[PET-OMat-S (machine-learned potential)] CoPt₂Fe [P4/mmm]: volume of the conventional unit cell (4 atoms) = 54.91 Å³, volume per atom = 13.73 Å³
[MACE-MPA-0 (machine-learned potential)] CaPd2Ge2 [I4/mmm]: conventional cell volume = 192.3 Å³, number of atoms in the cell = 10, volume per atom = 19.23 Å³
[r2SCAN] Ra₃OsO₇ [P4/mbm]: cell volume = 373.3 Å³, number of formula units Z = 2
[r2SCAN+rVV10] MgPNS₂ [R3̄]: conventional cell volume (hexagonal axes, Z = 18) = 2071 Å³
[r2SCAN] Sm₃Pd₃Bi₄ [I4̄3d]: cell volume (40 atoms) = 1010 Å³, volume per atom = 25.26 Å³
[LDA] Sn₃N₄ [I4̄3d]: conventional cell volume = 397.7 Å³, number of atoms in the cell = 28
[PBEsol] SrAl₂Ge₂ [P3̄m1]: volume of the conventional unit cell = 113.4 Å³, number of atoms in the cell = 5, volume per atom = 22.67 Å³
[PBE] ScTaC₂ [R3̄m]: unit cell volume (hexagonal axes) = 140.9 Å³, number of atoms in the cell = 12, volume per atom = 11.74 Å³
[HSE06] SiO₂ [C2/m]: unit-cell volume (Z = 24) = 1359 Å³
[PET-OMat-S (machine-learned potential)] TiBiSc2O6 [R32]: conventional cell volume (hexagonal axes, Z = 3) = 383.8 Å³
[r2SCAN+rVV10] Y8C3N [R-3m]: cell volume V (hexagonal axes, Z = 3) = 804.2 Å³
[r2SCAN+rVV10] TaAg [P4/mmm]: unit cell volume (Z = 1) = 34.13 Å³
[PBE] Li₂TaSbO₆ [R3̄]: unit cell volume (hexagonal axes) = 324.0 Å³, number of formula units Z = 3, volume per atom = 10.80 Å³
[EAM (force field)] CoPd2 [Pnma]: cell volume V = 164.4 Å³, number of atoms in the cell = 12, volume per atom = 13.70 Å³
[LDA] TiCu2Al [Fm-3m]: unit cell volume = 204.1 Å³, number of formula units Z = 4, volume per atom = 12.76 Å³
[PBEsol] Ti₂GaN [P6₃/mmc]: volume of the unit cell = 101.3 Å³, number of atoms in the cell = 8